DFT results

CuMn2Fe3(PO4)6 (P1) by r2SCAN+U → per-atom electron population of the occupied Cu(3d) states 8.9, occupied Cu 3d band center relative to the valence band maximum -4.84 eV, per-atom electron population of the occupied Mn(3d) states 4.8, occupied Mn 3d band center relative to the valence band maximum -3.86 eV, per-atom electron population of the occupied Fe(3d) states 5.6, occupied Fe 3d band center relative to the valence band maximum -5.76 eV
Hf5CoZn4 (P4/mmm) by r²SCAN → per-atom electron population of the occupied Hf(5d) states 3.5, centroid of the occupied Hf 5d PDOS (EF = 0) -2.06 eV, per-atom electron population of the occupied Co(3d) states 7.7, centroid of the occupied Co 3d PDOS (EF = 0) -2.52 eV, per-atom electron population of the occupied Zn(3d) states 9.9, centroid of the occupied Zn 3d PDOS (EF = 0) -7.42 eV
CeFe2Cl8 (C2/m) by r2SCAN+U+rVV10 → per-atom electron population of the occupied Ce(5d) states 1.8, per-atom electron population of the occupied Ce(4f) states 1.0, occupied Ce 4f band center relative to the valence band maximum -1.35 eV, per-atom electron population of the occupied Fe(3d) states 6.1, occupied Fe 3d band center relative to the valence band maximum -4.26 eV, per-atom electron population of the occupied Cl(3p) states 5.4
Ca2ScRh4As3 (P-4m2) by r²SCAN → per-atom electron population of the occupied Sc(3d) states 1.9, centroid of the occupied Sc 3d PDOS (EF = 0) -2.59 eV, per-atom electron population of the occupied Rh(4d) states 8.4, centroid of the occupied Rh 4d PDOS (EF = 0) -2.75 eV, per-atom electron population of the occupied As(4s) states 1.6, centroid of the occupied As 4s PDOS (EF = 0) -12.03 eV